DFT results

Co (No. 166) by PET-OMat-S (machine-learned potential) => volume of the conventional unit cell (hexagonal axes) 437.0 Å³, number of atoms in the cell 39, volume per atom 11.21 Å³
Sc$_{2}$HfTi$_{3}$N$_{6}$ (No. 12) by r2SCAN => volume of the conventional unit cell 249.4 Å³, number of formula units Z 2
La$_{2}$ScAg$_{3}$ (No. 123) by PET-OMat-S (machine-learned potential) => volume of the conventional unit cell 151.8 Å³, number of atoms in the cell 6
KLiHfF6 (P-31c) by r2SCAN => volume of the conventional unit cell (Z = 2) 284.6 Å³, volume per atom 15.81 Å³
AgGaSe$_{2}$ (No. 166) by MS-PBEl => volume of the conventional unit cell (hexagonal axes) 292.4 Å³, number of atoms in the cell 12
Y$_{2}$RhGa$_{3}$ (No. 8) by r2SCAN => volume of the conventional unit cell 236.0 Å³, number of formula units Z 2
Ge15As8Te4 (Pm-3n) by r2SCAN+rVV10 => volume of the conventional unit cell (54 atoms) 1196 Å³, volume per atom 22.14 Å³
YIr4In (F-43m) by r2SCAN+rVV10 => volume of the conventional unit cell (24 atoms) 413.3 Å³
beta-tungsten oxide (W$_{10}$O$_{29}$) by r2SCAN+U => volume of the conventional unit cell (78 atoms) 1080 Å³
Y5N3P2 (R-3m) by LDA => volume of the conventional unit cell (hexagonal axes, Z = 3) 499.4 Å³, volume per atom 16.65 Å³
beta-In$_{2}$Se$_{3}$ by LDA => volume of the conventional unit cell (hexagonal axes) 360.6 Å³, number of atoms in the cell 15
NaAlSn$_{2}$O$_{6}$ (No. 146) by PBEsol => volume of the conventional unit cell (hexagonal axes) 338.6 Å³, number of atoms in the cell 30